First-principles data

According to PBEsol, SrCoSi (P4/nmm) has a net magnetic moment μ of 0.00 μ_B/atom.
According to r2SCAN, Rb2HgPuO6 (C2/m) has a net magnetic moment μ of 0.20 μ_B/atom.
According to r2SCAN, Mn2Fe2Rh2AlB2 (Cmmm) has a net magnetic moment μ of 1.26 μ_B/atom.
According to AM05, tetragonal rutile VO2 has a net magnetic moment μ of 0.33 μ_B/atom.
According to PBEsol, Mn3FePd4 (P2/m) ((001) plane strained biaxially by -0.5%) has a net magnetic moment μ of 2.02 μ_B/atom.
At the HSE12s level, Fe6Co4NiPd (C2/m) (remark: doubtful: the cell isn't fully relaxed) shows a net magnetic moment μ of 2.44 μ_B/atom.
At the PBEsol level, AgGaSiO4 (R3c) shows a net magnetic moment μ of 0.00 μ_B/atom.
According to r2SCAN, In2Si4O9 (P63/m) has a net magnetic moment μ of 0.00 μ_B/atom.